r2SCAN+rVV10 with HSE06 band edges run on trigonal AlSiSe₃ [P-31m, #162], S_Se center finished: (0/2-) level relative to the valence band maximum = 2.21 eV, (0/2-) level's depth below the conduction band minimum = 0.30 eV
r2SCAN+rVV10 with HSE06 band edges run on cubic GaAl₃Sb₄ [P-43m, #215], V_Sb center finished: (+/-) level relative to the valence band maximum = 0.48 eV, (+/-) level's depth below the conduction band minimum = 0.65 eV
HSE run on amorphous Nb2O5, C on O's site, mean over sites (remark: this method failed its lab check; a learned potential made the glass) finished: (0/2-) level relative to the valence band maximum = 3.78 eV, (0/2-) level's depth below the conduction band minimum = 0.54 eV, (+/2-) level relative to the valence band maximum = 3.54 eV, (+/2-) level's depth below the conduction band minimum = 0.78 eV
r²SCAN run on rutile germanium(IV) oxide, V_O-Hᵢ pair (remark: the atom fills the vacancy) finished: (3+/+) level relative to the valence band maximum = 0.71 eV